orthorhombic RuV3 [#71] / DFT-r2SCAN / cell volume: 105.3 Å³ / number of atoms in the cell: 8 / volume per atom: 13.16 Å³
Ti3Al [P63/mmc] / DFT-r2SCAN / conventional cell volume (8 atoms): 132.4 Å³ / volume per atom: 16.55 Å³
Ca3ErO4 [Pm-3m] / DFT-r2SCAN / volume of the unit cell (Z = 1): 107.4 Å³
Sr2Pd4As3Pb [P-4m2] / DFT-PBEsol / unit cell volume (Z = 1): 206.4 Å³ / volume per atom: 20.64 Å³
Ag5Au [Pmmm] / DFT-HSE06 / unit cell volume (Z = 1): 105.9 Å³
Sc3Ge6SbTe12 [P-1] / r2SCAN+rVV10 / unit cell volume (Z = 1): 636.9 Å³ / volume per atom: 28.95 Å³
tetragonal InNiAu2 [#119] / DFT-r2SCAN / volume of the conventional unit cell: 131.4 Å³ / number of atoms in the cell: 8
Sn2SiS4 [I-42d] / r2SCAN+rVV10 / unit cell volume: 754.3 Å³ / number of formula units Z: 4
rhombohedral Bi [R-3m] / PET-OMat-S (machine-learned potential) / volume of the conventional unit cell (hexagonal axes): 220.1 Å³ / number of atoms in the cell: 6
orthorhombic Al2RbCsAs2O7 [#44] / MACE-MPA-0 (machine-learned potential) / cell volume V (Z = 2): 494.1 Å³ / volume per atom: 19.00 Å³
K2LaYO4 [P2/m] / r2SCAN+D3(BJ) / cell volume: 136.5 Å³ / number of atoms in the cell: 8
orthorhombic Ca3SeC3 [#65] / HISS / unit-cell volume: 293.7 Å³ / number of formula units Z: 2 / volume per atom: 20.98 Å³
monoclinic Tl4NaCl5 [#12] / r2SCAN+rVV10 / conventional cell volume: 591.6 Å³ / number of formula units Z: 2 / volume per atom: 29.58 Å³
α-zirconium / WC / unit cell volume (2 atoms): 44.87 Å³
tetragonal thorium oxytelluride [#129] / DFT (LDA) / conventional cell volume (Z = 2): 123.7 Å³ / volume per atom: 20.61 Å³
FeAuSb4 [P2/m] / WC / volume of the unit cell: 137.0 Å³ / number of atoms in the cell: 6